Q: What does HSE give for CsTmZnSe3 in Cmcm, #63?
A: The high-frequency dielectric constant is 4.92, the index of refraction is 2.22, the birefringence magnitude is 0.280, the reflectance R (hν < Eg) is 0.143 and the electronic polarizability is 23.5 Å³ per formula unit.

In experiments on CaZnF4 (I41/a), the refractive index is 1.455 (at 589 nm, along c).
Task: estimate the HSE result for CaZnF4 in I4_1/a, #88.
Answer: high-frequency dielectric constant 2.18, index of refraction 1.48, birefringence magnitude 0.008, reflectance R (hν < Eg) 0.037 and electronic polarizability 5.12 Å³ per formula unit

Task: estimate the PBEsol+U result for Sr2Ir3O8 in C2/m.
Answer: high-frequency dielectric constant 10.2, lattice contribution to the static dielectric constant 4.57, index of refraction 3.20, birefringence magnitude 1.628, reflectance R (hν < Eg) 0.274 and electronic polarizability 32.4 Å³ per formula unit

Q: What does HSE give for La4Cu4O4Se3S in P4mm, #99?
A: The high-frequency dielectric constant is 6.34, the index of refraction is 2.52, the birefringence magnitude is 0.177, the reflectance R (hν < Eg) is 0.186 and the electronic polarizability is 43.6 Å³ per formula unit.